DFT results

Cd2Cl3Br (Pmm2) by LDA → cell volume V 146.8 Å³, number of formula units Z 1
In5P3Sb2 (R3m) by HISS → cell volume V (hexagonal axes) 858.8 Å³, number of formula units Z 3
MgGa2Br2Cl6 (P-3) by r2SCAN+rVV10 → cell volume V 346.7 Å³, number of atoms in the cell 11
ordered Ba0.75Ca0.25S (Cmmm) by vdW-DF-C09 → cell volume V (16 atoms) 475.8 Å³
La5Ru2Bi (I4/mcm) by GGA-PBEsol → cell volume V (Z = 4) 888.6 Å³, volume per atom 27.77 Å³
CaBi2O6 (P-31m) by BLYP+D3(BJ) (remark: doubtful: it relaxed to a cell whose proportions differ from the given one's by over 8%) → cell volume V (9 atoms) 137.7 Å³
NiPd2Cu (Fm-3m) by r²SCAN → cell volume V (16 atoms) 209.6 Å³, volume per atom 13.10 Å³
KLiNb2O6 (P-3) by r2SCAN+rVV10 → cell volume V 147.3 Å³, number of atoms in the cell 10
Sn8PbSi (I-4) by r2SCAN+SOC → cell volume V (20 atoms) 680.9 Å³, volume per atom 34.05 Å³
zinc-blende GaSb (F-43m) by MS2 → cell volume V (Z = 4) 227.9 Å³
ordered CdTe0.25Se0.75 (P-43m) by r2SCAN+rVV10 → cell volume V 239.0 Å³, number of atoms in the cell 8, volume per atom 29.87 Å³
BaCaNI (Pmm2) by PBEsol+D3(BJ) → cell volume V 125.8 Å³, number of atoms in the cell 4
Sc2InYN4 (P4mm) by PET-MAD-S 1.6 (machine-learned potential) → cell volume V (Z = 1) 100.6 Å³
MgZnO2 (Pmmn) by MACE-MPA-0 (machine-learned potential) → cell volume V 79.30 Å³, number of atoms in the cell 8, volume per atom 9.912 Å³
ordered Mg0.4Zn0.6S (Imm2) by GGA-PBEsol → cell volume V 409.8 Å³, number of atoms in the cell 20, volume per atom 20.49 Å³
BiAlTeO6 (P312) by r²SCAN → cell volume V (9 atoms) 112.0 Å³
MgRh2In (Fm-3m) by r²SCAN → cell volume V (16 atoms) 249.1 Å³
MoPt2-type VPt2 (Immm) by vdW-DF3-opt2 → cell volume V (6 atoms) 86.36 Å³, volume per atom 14.39 Å³
NaNO2 (Imm2) by GGA-PBEsol → cell volume V (8 atoms) 106.2 Å³
Y3Sn6N11 (P4bm) by r2SCAN+rVV10 → cell volume V (40 atoms) 641.6 Å³
Na3Si3N5 (P-1) by r²SCAN → cell volume V (22 atoms) 260.0 Å³, volume per atom 11.82 Å³
hafnium monoboride (HfB) (Pbam) by GGA-PBE → cell volume V (Z = 8) 210.4 Å³, volume per atom 13.15 Å³
Sr3PuN4 (Fmm2) by r²SCAN → cell volume V (Z = 4) 560.0 Å³
Pb4Al2O7 (P-3) by vdW-DF-cx → cell volume V 224.4 Å³, number of formula units Z 1, volume per atom 17.26 Å³
CuMnO(SO4) (C2/c) by r²SCAN → cell volume V 368.3 Å³, number of formula units Z 4
Eu2BO3Br (P21/c) by PBE+U → cell volume V 518.8 Å³, number of atoms in the cell 28, volume per atom 18.53 Å³
CoNi5Zn4 (P4/mmm) by r²SCAN → cell volume V (10 atoms) 114.0 Å³
RaSrMg2Se4 (Cm) by r2SCAN+rVV10 → cell volume V (16 atoms) 461.4 Å³, volume per atom 28.84 Å³
Pb2BiTaO6 (Pmm2) by rev-vdW-DF2 → cell volume V (10 atoms) 169.6 Å³
La2GeCl2 (R-3m) by r2SCAN+D3(BJ) → cell volume V (hexagonal axes, Z = 3) 458.7 Å³
YZnGa2 (Cmcm) by r²SCAN → cell volume V (Z = 4) 304.0 Å³
MnAuGa2 (Pmma) by GGA-PBEsol → cell volume V (Z = 2) 121.0 Å³